Calculated properties

| Crystal | Symmetry | System | Theory | Remark | Result |
|---|---|---|---|---|---|
| Sr₂PdAg | - | (110) thin film, approx. thickness 13 Å, Cu instead of the outermost Ag | r²SCAN | doubtful | electronic density of states near the Fermi level (within about 0.2 eV) 0.517 states/eV per atom |
| cubic TaNbVW | F4̄3m | - | mBEEF | - | electronic density of states near the Fermi level (within about 0.2 eV) 1.132 states/eV per atom; Fermi-surface average of vF 5.208 10⁵ m/s |
| TiPdGeSi | Pmn21 | on the lattice of TiNiGeSi | optPBE-vdW | - | electronic density of states near the Fermi level (within about 0.2 eV) 0.339 states/eV per atom |
| cubic TiPtNiMg | F4̄3m | - | GGA-PBEsol | - | electronic density of states near the Fermi level (within about 0.2 eV) 0.778 states/eV per atom; Fermi-surface average of vF 3.698 10⁵ m/s |
| PtCoO₂ delafossite | - | +4.5% shear deformation between [11̄00] and [112̄0] | r2SCAN+SOC | - | electronic density of states near the Fermi level (within about 0.2 eV) 0.116 states/eV per atom; energy difference ΔE with respect to the unstrained lattice 6.978 meV per atom; shearing stress 4.962 GPa |
| tetragonal Ba₂Ag | I4/mmm | - | WC | - | electronic density of states near the Fermi level (within about 0.2 eV) 1.058 states/eV per atom; Fermi-surface average of vF 3.619 10⁵ m/s |
| tetragonal Ag₃SiTe₄ | I4̄2m | - | r2SCAN+D3(BJ)-ATM | - | electronic density of states near the Fermi level (within about 0.2 eV) 0.642 states/eV per atom |
| hexagonal ordered Hf₀.₅Zr₀.₅As₀.₅P₀.₅ | P6̄m2 | - | GGA-PBEsol | - | electronic density of states near the Fermi level (within about 0.2 eV) 0.247 states/eV per atom; Hill-averaged shear modulus GH 82.23 GPa; Hill-averaged Young's modulus 207.0 GPa; elastic stiffness constant C11 211.1 GPa; elastic stiffness constant C12 97.99 GPa; elastic stiffness constant C13 106.4 GPa |